Computed values

Q: What does PBEsol+DMFT give for L21 AlCo2Ta (under biaxial strain of -2.25% in the (001) plane)?
A: The γel is 22.912 mJ/(mol K²).

Task: estimate the PBEsol+DMFT result for Br2MoO [C2/m] (+3.6% (100) biaxial strain, out-of-plane dimension fixed).
Answer: γel 6.684 mJ/(mol K²)

Q: What does PBEsol+DMFT give for CuAu-type NiPt (+2.4% (100) biaxial strain, out-of-plane dimension fixed)?
A: The γel is 16.522 mJ/(mol K²).
As measured, unstrained Pt0.5Ni0.5 (alloy, disordered fcc, Fm-3m) has a Sommerfeld coefficient of 12.81 mJ/(mol K²) (polycrystal, disordered, low-temperature specific heat).

Q: What does PBEsol+DMFT give for RhSn [Pnma] (under biaxial strain of -2.4% in the (100) plane)?
A: The γel is 2.000 mJ/(mol K²).